Computed values

K₂Cu₃As₄O₁₂ [C2/m] by r²SCAN -> elastic constant (C44) 28.1 GPa, elastic constant (C55) 14.7 GPa, elastic constant (C66) 33.7 GPa, elastic constant (C15) -1.8 GPa, elastic constant (C25) 4.3 GPa, elastic constant (C35) 5.4 GPa
YOF [P2₁/c], C-for-O substitution by HSE06 (remark: further charges may be stable) -> transition level above valence band (0/-1) 3.64 eV, transition level below conduction band (0/-1) 3.02 eV, transition level above valence band (-1/-2) 4.47 eV, transition level below conduction band (-1/-2) 2.19 eV
PuNbO₄ [C2/c] by r²SCAN -> magnetic moment 0.00 μB/atom
AlBP₂ [P3m1], -1% axial strain in the [112̄0] direction by PBEsol -> energy relative to the unstrained cell 0.943 meV/atom, uniaxial stress, positive in tension -1.911 GPa
Au5Al [P-62m] by PET-OMat-S (machine-learned potential) -> lowest optical phonon at the zone centre (negative if imaginary) 47.09 cm⁻¹
Pd₃PtCu₄ [P4/mmm] by r²SCAN -> electrons per atom (filled shells, Pd 4d) 9.5, band centre from the Fermi level (filled shells, Pd 4d) -2.53 eV, electrons per atom (filled shells, Pt 5d) 9.1, band centre from the Fermi level (filled shells, Pt 5d) -2.95 eV, electrons per atom (filled shells, Cu 3d) 9.7, band centre from the Fermi level (filled shells, Cu 3d) -2.14 eV
K₄Na₂BiP [P6̄m2] by r2SCAN+rVV10 -> mean Bader basin volume (K) 25.5 Å³, mean Bader basin volume (Na) 14.0 Å³, mean Bader basin volume (Bi) 78.4 Å³, mean Bader basin volume (P) 65.1 Å³
CuInTeS [R3m], holes by r2SCAN + spin-orbit coupling (remark: The undoped crystal's own electrons and holes change the coefficient by 10 μV/K or more up to 10²¹ per cm³ at 300 K, up to 10²¹ at 600 K and up to 10²¹ at 900 K, and the second set's often at heavier doping and lower temperature too. Those values, of which some even have their sign reversed, hang on the overlap, and on giving electrons and holes the same relaxation time. r2SCAN can close a real gap. HSE06 gives these bands no gap) -> highest power factor over relaxation time (300 K) 0.68 ×10¹⁰ W/(m K² s), highest power factor over relaxation time (600 K) 2.1 ×10¹⁰ W/(m K² s), highest power factor over relaxation time (900 K) 2.2 ×10¹⁰ W/(m K² s)
C₁₂H₁₈Co₃N₄O₁₈ [P1̄] by r2SCAN+U+rVV10 -> mean Bader basin volume (N) 13.0 Å³, mean Bader basin volume (H) 2.1 Å³, mean Bader basin volume (Co) 9.4 Å³, mean Bader basin volume (C) 6.7 Å³, mean Bader basin volume (O) 15.7 Å³
KBa₄Np₃O₁₂ [Im3̄m] by r²SCAN -> energy above hull 40 meV/atom, cohesive energy 5.98 eV/atom, density 7.14 g/cm³, formation energy with spin-orbit coupling -3.200 eV/atom
RbSiTe3 [P-1] by r2SCAN+rVV10 -> nearest neighbours (Si–Te) 2.46 Å, nearest neighbours (Rb–Te) 3.68 Å
Tl₂PbI₄ [C2/m] by r2SCAN+rVV10 -> electron effective mass 0.26 m_e
BaNdCuO2(BO3) [P4bm] by r2SCAN+U -> largest spin moment within a sphere without 4f moments 0.60 μB, mean spin splitting in the top 1 eV of filled states 0.015 eV, mean spin splitting in the bottom 1 eV of empty states 0.009 eV, best other order less best altermagnet 0.0 meV per magnetic atom
Cu₆TiTaS₈ [P4̄m2] by r²SCAN -> colour CIELAB (L*) 54, colour CIELAB (a*) 2, colour CIELAB (b*) -13, colour CIELAB (C*) 13
MgNi6P4 [P-6m2] by r²SCAN (remark: metallic, and in good metals electrons carry most of the heat) -> bulk over shear modulus 3.10, longitudinal sound speed 6.36 km/s, transverse sound speed 3.02 km/s, mean sound speed 3.40 km/s, Debye temperature 445 K, minimum lattice thermal conductivity 1.3 W/(m K)
YbAuCd [Pnma] by r²SCAN -> field gradient Vzz (Cd) -6.16 ×10²¹ V/m², field gradient's asymmetry (Cd) 0.12
Ca₂₄MnRu₅O₃₆ [P3̄] by r²SCAN -> bulk modulus 121 GPa
Zn2Al [I4/mmm] by r²SCAN -> permittivity at 633 nm (ε1) -23, permittivity at 633 nm (ε2) 13
AgAlGeTe4 [I-4], at 600 K by r2SCAN+rVV10 -> lattice thermal conductivity (a) 1.2 W/(m K), lattice thermal conductivity (b) 1.2 W/(m K), lattice thermal conductivity (c) 1.2 W/(m K)
Fe₂Ni₅Ga [Fmmm] by r²SCAN -> resistivity times mean free path along worst axis 13.0 ×10⁻¹⁶ Ω m², spin polarisation of current 61 %
Mn3FeV2F12 [Cmm2] by r2SCAN+U -> bulk modulus 100 GPa
BaPtSi₃ [I4mm] by HISS+SOC -> volume 19.2 Å³/atom
ordered MgGa₁.₅Al₀.₅O₄ [C2/m] by TASK -> calculated widest gap near the Fermi level 4.904 eV, calculated gap between filled and empty levels 4.904 eV
In₃GaNAs₃ [Cm], (010) face, film 8.1 angstroms in thickness by r²SCAN -> calculated band gap 1.00 eV